Simulation summary

Q: What does DFT (r2SCAN) give for PbAgYb (space group No. 187)?
A: The volume of the unit cell (Z = 3) is 225.2 Å³.

Task: estimate the DFT (PBEsol) result for VSe2 (space group No. 136).
Answer: volume of the unit cell (Z = 2) 117.4 Å³ and volume per atom 19.57 Å³

Q: What does TM give for Cs4SeS5 (space group Cm)?
A: The volume of the unit cell is 668.8 Å³ and the number of formula units Z is 2.

Task: estimate the HSE06+D3 result for C6H14Fe2N4O4Se2 (space group No. 2).
Answer: volume of the unit cell (Z = 1) 359.1 Å³